DFT results

r²SCAN predicts that Be5Sc (P6/mmm) has a magnetic moment of 0.00 μB per formula unit.
r²SCAN+U predicts that Ca2O6ReV (P21/c) has a magnetic moment of 0.00 μB per formula unit.
PBEsol+SOC predicts that tetragonal Fe2B (I4/mcm) has a magnetic moment of 3.67 μB per formula unit.
HSE06 gives bismuth ferrite (R3c) (remark: not the ground state) a magnetic moment of 5.0 μB per formula unit.
PBEsol gives C14 TiCr2 (P63/mmc) a magnetic moment of 0.00 μB per formula unit.
SCAN+rVV10 predicts that Fe5Pt2Rh (I4/mmm) (remark: another spin order may be lower) has a magnetic moment of 16.33 μB per formula unit.
optB88-vdW gives CePt2 (Fd-3m) (remark: in its own antiferromagnetic order) a magnetic moment of 0.00 μB per formula unit.
r²SCAN predicts that AgCu2S4Sb (I-42m) has a magnetic moment of 0.00 μB per formula unit.
r²SCAN predicts that Cd2Pb3VZn (C2/m) (remark: not the ground state) has a magnetic moment of 2.90 μB per formula unit.
HSEsol predicts that Al3InSb4 (P-43m) has a magnetic moment of 0.00 μB per formula unit.
r²SCAN+rVV10 gives SnTaS2 (R-3m) a magnetic moment of 0.00 μB per formula unit.
r²SCAN predicts that BaHfInLaO6 (Pc) has a magnetic moment of 0.00 μB per formula unit.
r²SCAN+rVV10 predicts that NaSc4Se5 (R3m) has a magnetic moment of 0.00 μB per formula unit.
r²SCAN predicts that CdNbO3 (I4122) has a magnetic moment of 0.00 μB per formula unit.
rev-vdW-DF2 predicts that H2MnO2 (C2/m) has a magnetic moment of 0.00 μB per formula unit.
HSE06 gives La2LiO6Ru (C2/m) (remark: not the ground state) a magnetic moment of 3.0 μB per formula unit.